Calculated properties

K$_6$NbAs$_4$ in P6$_3$mc; r2SCAN+rVV10; energy above hull: 21 meV/atom; cohesive energy: 2.85 eV/atom; states at Fermi level: 0.85 per eV per atom; unenhanced Sommerfeld coefficient: 22.0 mJ/(mol K²); density: 2.77 g/cm³
Cr$_4$SnSe$_8$ in R-3m; r2SCAN meta-GGA; isochoric heat capacity (50 K): 110 J/(mol K); isochoric heat capacity (100 K): 221 J/(mol K); isochoric heat capacity (200 K): 291 J/(mol K); isochoric heat capacity (298 K): 308 J/(mol K); isochoric heat capacity (600 K): 320 J/(mol K); isochoric heat capacity (1000 K): 322 J/(mol K)
Y$_5$Sn$_2$Bi$_2$ in Cmce; r2SCAN+rVV10; energy above hull: 7 meV/atom; cohesive energy: 4.75 eV/atom; states at Fermi level: 0.60 per eV per atom; unenhanced Sommerfeld coefficient: 12.69 mJ/(mol K²); density: 7.01 g/cm³; formation energy with spin-orbit coupling: -0.991 eV/atom
NiAg$_4$Al$_5$ in P3m1; PBEsol+DMFT; electronic heat capacity coefficient γ: 7.72 mJ/(mol K²)
Ga2V2O7 in C2/m, (010) surface, 8.5 Å film; PBEsol+DMFT; electronic heat capacity coefficient γ: 63.97 mJ/(mol K²)
YN in P63/mmc; r2SCAN meta-GGA; isochoric heat capacity (50 K): 5.4 J/(mol K); isochoric heat capacity (100 K): 17.0 J/(mol K); isochoric heat capacity (200 K): 33.2 J/(mol K); isochoric heat capacity (298 K): 40.6 J/(mol K); isochoric heat capacity (600 K): 47.2 J/(mol K); isochoric heat capacity (1000 K): 48.8 J/(mol K); vs lab value: YN (Fm-3m): heat capacity = 39.3 J/(mol K) (298 K)
ScAu$_2$Al$_2$ in P4/nmm; r2SCAN meta-GGA; energy above hull: 82 meV/atom; cohesive energy: 4.23 eV/atom; states at Fermi level: 0.46 per eV per atom; unenhanced Sommerfeld coefficient: 5.50 mJ/(mol K²); density: 8.83 g/cm³; formation energy with spin-orbit coupling: -0.650 eV/atom
Ba$_2$CuAuN in P2$_1$/m; r2SCAN+rVV10; energy above hull: 74 meV/atom; cohesive energy: 3.98 eV/atom; states at Fermi level: 0.27 per eV per atom; unenhanced Sommerfeld coefficient: 3.20 mJ/(mol K²); density: 7.27 g/cm³; formation energy with spin-orbit coupling: -0.540 eV/atom
Ni$_9$CuZn$_2$ in P4/mmm; r2SCAN meta-GGA; energy above hull: 33 meV/atom; cohesive energy: 4.11 eV/atom; states at Fermi level: 0.69 per eV per atom; unenhanced Sommerfeld coefficient: 19.6 mJ/(mol K²); density: 9.17 g/cm³
Ni$_3$Sb in P6$_3$/mmc; PBEsol+DMFT; electronic heat capacity coefficient γ: 11.948 mJ/(mol K²)
IrNi6Cu2Ag3 in Immm; PBEsol+DMFT; electronic heat capacity coefficient γ: 84.53 mJ/(mol K²)
AgSnF$_6$ in P-1; r2SCAN meta-GGA; isochoric heat capacity (50 K): 45.6 J/(mol K); isochoric heat capacity (100 K): 94.4 J/(mol K); isochoric heat capacity (200 K): 146.4 J/(mol K); isochoric heat capacity (298 K): 169.6 J/(mol K); isochoric heat capacity (600 K): 190.4 J/(mol K); isochoric heat capacity (1000 K): 196.0 J/(mol K)